When the (210) surface of NbW3 [Pm-3n] is calculated with DFT (r2SCAN), the surface formation energy is 3.11 J/m².
We ran r²SCAN+rVV10 on La8As3Se4S [R-3m, no. 166] and found that its unscreened plasma energy of the conduction electrons is 3.91 eV, its lowest bare plasma energy over all polarisations is 3.65 eV, its lowest plasmon excitation energy is 1.63 eV, its above-plasmon transparency window width is 0.12 eV, its absorptance averaged over the solar spectrum in the opaque limit is 55 % and its VLT (10 nm film) is 73 %.
We ran r²SCAN with HSE06 band edges on Pm on Ga's site in GaAlN2 [P3m1] (in the growth that favours it most) and found that its midgap formation energy is 2.46 eV.
We ran DFT (r2SCAN) on Y2Cu6Ga [P-3m1] and found that its ρλ product along the least favorable axis is 16.0 ×10⁻¹⁶ Ω m².
When C2H5O3Re [P21/c] is calculated with HSE06+D3, the distance from oxygen to the closest atom in its first coordination shell is 1.704 angstrom and the distance from oxygen to the furthest atom in its first coordination sphere is 1.707 angstrom.
When calcium yttrium neptunium nitride (Ca2YNpN4) [P2/m, no. 10] is calculated with DFT (r2SCAN), the occupation n_2p per N atom is 4.2 and the band center ε_2p − E_VBM of occupied N states is -2.74 eV.
When YCu2Al3 [P6/mmm] is calculated with AM05, the E_form is -0.42 eV per atom.
When cubic CdO2 [Pa-3] is calculated with evGW0, the computed Eg is 3.82 eV.
We ran r²SCAN+U on BaMg30MnO32 [P4/mmm] and found that its ⟨V_Bader⟩(Ba) is 18.1 Å3, its ⟨V_Bader⟩(Mg) is 4.6 Å3, its ⟨V_Bader⟩(Mn) is 9.1 Å3 and its ⟨V_Bader⟩(O) is 14.4 Å3.
We ran DFT (r2SCAN) on magnesium beryllium selenide (MgBeSe2) [Cm, no. 8] and found that its maximum phonon wavenumber is 524 1/cm, its frequency of the highest longitudinal optical (LO) mode at the Γ point is 521 1/cm, its average phonon frequency ⟨ω⟩ is 247 1/cm, its Debye temperature from the mean lattice vibrational frequency is 474 K, its widest gap in the phonon density of states is 77 1/cm and its E_ZPE is 45.9 meV/atom.
We ran HSEsol on the (101) surface of AgAlSe2 [P42/m] (8.6 Å film) and found that its surface electron affinity is 3.17 eV.
We ran DFT (PBEsol) on an Ag atom occupying a Nb lattice site in Heusler NbCo2Al (1 in 8) and found that its near-Fermi-level density of states (DOS, window half-width ≈ 0.4 eV) is 0.617 states/eV per atom, its spin polarisation in the vicinity of the Fermi level is 15.22 %, its total spin moment per cell is 11.85 Bohr magnetons and its largest atomic spin magnetic moment is 0.821 Bohr magnetons.
When iridium antimonide (IrSb2) [P21/c, no. 14] (at 600 K) is calculated with DFT (r2SCAN), the lattice thermal conductivity along the a axis within a single 100 nm grain is 5.0 W/m·K, the lattice thermal conductivity along the b axis within a single 100 nm grain is 5.8 W/m·K and the lattice thermal conductivity κL of an individual 100 nm crystallite along the c axis is 5.5 W/m·K.
We ran DFT (r2SCAN) on AgZn2Ga [Imm2] and found that its occupation n_4p per Ga atom is 2.9 and its centre of gravity of the occupied Ga 4p states with respect to the Fermi energy is -4.23 eV.
When HgCd2SeS2 [Cmc21] is calculated with r²SCAN+rVV10 shifted to the HSE06 gap, the n (E ∥ a, λ = 589 nm) is 2.66, the RI at 589 nm (along b) is 2.67 and the real part of the refractive index for E ∥ c at 589 nm is 2.72.
When Cs2VSbO6 [Pnma, no. 62] (temperature: 900, bands: hse06, carriers: electrons, doping: 19) is calculated with strained cells' stresses (r²SCAN), the longitudinal modulus CL as entered in AMSET is 60 GPa.
We ran DFT (PBEsol) on neptunium iridium silicide (NpIr2Si2) [P4/nmm, no. 129] (+2.25% uniaxial strain along [001], other dimensions held) (remark: not the ground state; without LO-TO splitting) and found that its highest Γ-point phonon frequency is 433 1/cm.
When MgSc2SnN4 [Pmm2] is calculated with DFT (PBEsol), the compression modulus is 152 GPa.
We ran DFT (r2SCAN) on barium silicide (BaSi3) [P63/mmc, no. 194] and found that its ratio of absorption cross-section to particle volume for a small sphere suspended in water at wavelengths of 400 to 700 nm is 9.6 μm²/μm³ and its ratio of absorption cross-section to particle volume for a small sphere suspended in water at wavelengths of 700 to 1350 nm is 3.3 μm²/μm³.
When La2NiPd3Al4 intermetallic [P-4m2, no. 115] is calculated with DFT (r2SCAN), the elastic stiffness constant C11 is 149 GPa, the elastic stiffness constant C12 is 73.6 GPa, the elastic stiffness constant C13 is 87.6 GPa, the elastic stiffness constant C33 is 134 GPa, the elastic stiffness constant C44 is -0.1 GPa and the elastic stiffness constant C66 is 0.0 GPa.
We ran DFT (r2SCAN) on amorphous Al2O3-MgO (molar ratio 47.1:52.9) (remark: a learned potential made the glass) and found that its static relative permittivity εr is 8.872.
We ran DFT (PBEsol) on Sc5In3 [Cmmm] and found that its E_form is -0.39 eV per atom.
When Bi4PdRh [P2/m] is calculated with DFT (PBEsol), the V/N is 23.8 Å³ per atom.
When strontium iridium gallium silicide (Sr2Ir4GaSi3) [P-4m2, no. 115] is calculated with DFT (r2SCAN), the occupation n_3p per Si atom is 2.9 and the centre of gravity of the occupied Si 3p states with respect to the Fermi energy is -4.15 eV.